First-principles data

compound, space group, functional, remark, result
PbPdBr5, "C2/c, monoclinic", r2SCAN+rVV10, -, net moment 0.00 μB/formula unit
Fe3CrO6, "R32, rhombohedral", r2SCAN+U, -, magnetic moment 0.00 μB per formula unit
Hg3In2O6, P63/mcm, DFT-r2SCAN, -, magnetic moment 0.00 μB per formula unit
La2Rh4In3, "Cmce, orthorhombic", DFT-r2SCAN, -, magnetic moment 0.00 μB/formula unit
Zr2Cr2AlC3, "P63/mmc, hexagonal", DFT-r2SCAN, another spin order may be lower, net magnetic moment 3.92 μB/formula unit
Rb2Zn3GeSb4, C222, r2SCAN+rVV10, -, total spin moment 0.00 μB/formula unit
Cs3NaO2, "R-3m, rhombohedral", r2SCAN+rVV10, -, magnetic moment per formula unit 0.00 μB
Ti3O4, Pmmm, r2SCAN+U, -, total spin moment 0.00 μB/formula unit
YbMgHf2S6, C2/m, DFT-r2SCAN, -, total magnetic moment 0.00 μB per formula unit
LuN, Fm-3m, r2SCAN+rVV10, -, net magnetic moment 0.00 μB per formula unit
NbSiAs, "P4/nmm, tetragonal", DFT-r2SCAN, -, total magnetic moment 0.00 μB per formula unit
Ba2Ta6Nb9O32, "R-3, rhombohedral", DFT-r2SCAN, the magnetic order is undecided, total spin moment per formula unit 0.77 μB